First-principles data

| Compound | Space group | System | Theory | Remark | Result |
|---|---|---|---|---|---|
| amorphous InGaZnO4 | - | In vacancy, mean over sites | hybrid DFT (HSE06) | this method failed its lab check; a learned potential made the glass | ε(-/2-) − E$_v$ 2.37 eV; E$_c$ − ε(-/2-) 0.32 eV; ε(2-/3-) − E$_v$ 1.55 eV; E$_c$ − ε(2-/3-) 1.14 eV; ε(-/3-) − E$_v$ 1.96 eV; E$_c$ − ε(-/3-) 0.73 eV |
| Nb6RuIr | Pm-3 | - | DFT (r2SCAN) | - | calculated fundamental gap including spin–orbit effects 0.00 eV |
| ordered CdS$_{0.4}$Se$_{0.6}$ | R3m, #160 | -1% biaxial strain in the (0001) plane | hybrid DFT (HSE06) | - | mean atomic volume 27.2 Å3/atom |
| Au$_2$BaO$_{16}$S$_4$ | C2/m, #12 | mobile holes (h⁺) | r2SCAN+SOC | The holes are so heavy that they may hop rather than move in bands, which the calculation assumes | largest ratio of power factor to scattering time at 300 K 8.8 ×10¹⁰ W/(m K² s); largest ratio of power factor to scattering time at 600 K 9.4 ×10¹⁰ W/(m K² s); largest ratio of power factor to scattering time at 900 K 9.4 ×10¹⁰ W/(m K² s) |
| LiSe$_2$Zr | P-3m1, #164 | - | DFT (r2SCAN) | - | minimum optical phonon frequency ω$_{min}$ at the Γ point (imaginary modes negative) 143.7 cm⁻¹ |
| O$_8$SbTi$_3$Zn$_2$ | R-3m, #166 | +1% biaxial strain in the (10-10) plane | DFT (r2SCAN) | - | lattice parameter c 16.41 angstrom; calculated density 5.351 g/cm³; average nearest-neighbor distance ⟨d$_{NN}$⟩ 2.041 angstrom; minimum first-shell distance around Sb 2.252 angstrom; distance from antimony to the furthest atom in its first coordination sphere 2.258 angstrom; strain perpendicular to the (10-10) plane -0.939 % |
| SrCuSb2 | P4/nmm | - | r2SCAN+rVV10 | - | Cu quadrupolar coupling constant C$_Q$ (absolute value) 0.293 MHz; highest ν$_{NQR}$(Cu) 0.147 MHz |
| ScSi$_4$TiZr$_4$ | P4/m, #83 | - | DFT (r2SCAN) | metallic, and in good metals electrons carry most of the heat | electronic thermal conductivity from the Wiedemann–Franz law at 300 K 8.7 W/mK; K/G 1.40; longitudinal sound velocity 7.05 km/s; shear wave velocity 4.26 km/s; Debye-averaged speed of sound 4.71 km/s; T$_D$ 533 K; lower limit of lattice thermal conductivity 1.2 W/mK |
| As$_2$CuGa$_3$Te$_2$(114) surface | P-4m2, #115 | - | DFT (r2SCAN) | - | surface energy 0.51 J/m² |
| CuGdOS | P4/nmm, #129 | - | DFT (r2SCAN) | - | sulfur electric field gradient (V$_{zz}$) -0.69 ×10²¹ V/m²; asymmetry parameter of the electric field gradient at S 0.00; S quadrupolar coupling constant C$_Q$ (absolute value) 1.16 MHz; highest ν$_{NQR}$(S) 0.580 MHz |
| B$_2$O$_6$TiZn | P2$_1$/c, #14 | - | DFT (r2SCAN) | - | average frequency weighted by the Zn partial VDOS 154 cm⁻¹; average frequency weighted by the Ti partial VDOS 305 cm⁻¹; average frequency weighted by the B partial VDOS 875 cm⁻¹; average frequency weighted by the O partial VDOS 513 cm⁻¹ |
| S$_4$TaTc | Pm, #6 | - | r2SCAN+rVV10 | - | valence-band hole effective mass at an angle of 11° to a 0.65 m₀; hole effective mass along the b axis 0.93 m₀; effective mass of holes at 11° to the ab-plane normal 1.7 m₀ |